Computed values

At the SevenNet-0 (machine-learned potential) level, Rb2HfI2Cl4 in I4/mmm, No. 139 shows a highest Γ-point phonon frequency of the simulation cell of 296.8 cm-1.
According to DFT (PBEsol), zinc-blende magnesium telluride has a highest Γ-point phonon frequency of the simulation cell of 280.7 cm-1, a VRH Poisson's ratio of 0.356, a longitudinal sound velocity v_l (polycrystalline) of 3.714 km/s, a S-wave velocity of the polycrystalline material of 1.758 km/s and an elastic-constant Debye temperature T_D of 182.9 K.
At the DFT (PBEsol) level, rock-salt barium selenide shows a highest Γ-point phonon frequency of the simulation cell of 118.5 cm-1, a VRH Poisson's ratio of 0.263, a longitudinal sound velocity v_l (polycrystalline) of 3.730 km/s, a S-wave velocity of the polycrystalline material of 2.117 km/s and an elastic-constant Debye temperature T_D of 213.7 K.
According to CHGNet 0.3.0 (machine-learned potential), rhombohedral antimony in R-3m, No. 166 (remark: doubtful: it relaxed to a cell whose proportions differ from the given one's by over 8%) has a highest Γ-point phonon frequency of the simulation cell of 71.35 cm-1.